| formula | symmetry | functional | formation energy [eV/atom] | experiment |
|---|---|---|---|---|
| Sc4SbS2 | C2/m | r²SCAN | -1.43 | - |
| Li36Ni9Ge2O31 | C2 | r2SCAN+U | -1.84 | - |
| monoclinic BiIn2Sb3Te9 | Cm, monoclinic | r2SCAN+D3(BJ) | -0.24 | - |
| monoclinic CrO4Sr | - | r²SCAN | -2.56 | formation enthalpy = -1435 kJ/mol, or -2.479 eV/atom (monoclinic) |
| rhombohedral GaHf2N | R-3m, rhombohedral | r²SCAN | -1.16 | - |
| rhombohedral Co4Fe2GaSi | R-3m, rhombohedral | r²SCAN | -0.35 | - |
| monoclinic ordered PdSe0.5S1.5 | P2_1, monoclinic | r²SCAN | -0.35 | - |
| K2CuF4 | I4/mmm | r2SCAN+U | -2.57 | - |